First-principles data

1. Au10CoNi [I4/mmm]: r2SCAN (remark: not the ground state) density of states within about 0.4 eV of the Fermi energy 0.425 states/eV per atom, spin polarization near E_F -30.61 %, largest single-site spin moment (m_max) 2.218 μ_B
2. Mg14MnCu [P-6m2]: r2SCAN nearest-neighbour bond length d(Mg–Cu) 3.00 angstrom, nearest-neighbour spacing d(Mg–Mg) 3.01 angstrom, nearest-neighbour bond length d(Mg–Mn) 3.07 angstrom
3. Ba3Gd2IrO9 [P-3m1]: r2SCAN site-projected magnetic moment of Gd 6.78 μ_B, site-projected magnetic moment of Ir -1.17 μ_B
4. MgRh4In3 [I4/mmm]: EV93 density of states within about 0.4 eV of the Fermi energy 0.262 states/eV per atom
5. VB2 (10-12) [P6/mmm] on top of CuInTe2 (110) [I-42d]: r²SCAN+rVV10 (remark: this method failed a lab check: work of separation) ideal work of separation 2.16 J m⁻²
6. LaCrCl2F4 [I4/mmm], -1% biaxial strain in the (001) plane: LDA calculated bandgap 1.3 eV
7. PtCuZn2 [Pmmn], (001) face: the study of adsorption in HSE06+D4 (starting from r²SCAN's structures) CO adsorption energy (HSE06+D4) -0.98 eV
8. Sc2MgSe4 [R3m]: PBEsol low-frequency dielectric constant 21
9. YSn2S3Cl [Cm]: r²SCAN+rVV10 formation energy per atom -1.2 eV/atom
10. Ba2MgSnTe5 [Cmc21]: HSE06 calculated minimum direct energy gap 0.41 eV, calculated E_g^SOC 0.19 eV, calculated direct band gap with SOC 0.20 eV
11. Fr2KTl3Cl6 [Amm2]: r2SCAN frequency of the lowest Γ-point optical mode (negative values denote imaginary frequencies) -35.81 cm⁻¹, mean clamped-ion dielectric constant 3.016, static refractive index n(0) averaged over directions 1.737
12. Ba3P2Se8 [P-3m1]: r²SCAN+rVV10 energy above hull (E_hull) 29 meV per atom, cohesive energy (E_coh) 4.01 eV/atom, mass density 4.88 g/cc
13. Ba2Cu4USe6 [P21/c]: r2SCAN electron effective mass m* 3.50 mₑ
14. Fe2NbTe3 [P21/m]: r²SCAN+rVV10 ρλ along the worst axis 357 ×10⁻¹⁶ Ω m², transport spin polarization 12 %
15. CaTa3S6 [P63/mcm]: r2SCAN abs(C_Q) for S 3.36 MHz, highest-frequency S NQR line 1.73 MHz
16. Ag (100) contact to single-layer SnO: r²SCAN+rVV10 unrelaxed work of adhesion 0.824 J m⁻², interfacial separation d_int 2.51 angstrom, work function Φ of the contact 4.33 eV, change in E_vac after adding the 2D layer -0.653 eV